First-principles data

the (101̄0) β-tellurium trioxide surface was studied in r²SCAN+rVV10, where its surface energy equals 1.67 J/m2.

Within MACE-MPA-0 (machine-learned potential), trigonal Al₆N₅As (space group P31m, No. 157) is found to have an elastic constant C44 of 75.96 GPa, a highest zone-centre vibration of the computed cell of 682.0 cm⁻¹, a Poisson's ratio (Hill average) of 0.290, a longitudinal speed of sound in a polycrystal of 8.964 km/s, a transverse speed of sound in a polycrystal of 4.875 km/s and an elastic Debye temperature of 702.8 K.

Within r²SCAN, the Ge(100)–YPt₂ interface is found to have an interface energy of 0.31 J/m².

orthorhombic ZnNiMoO(PO₄)₂ (space group Pnma, No. 62) was studied in r²SCAN+U, where its mean electron mass equals 16.00 m_e.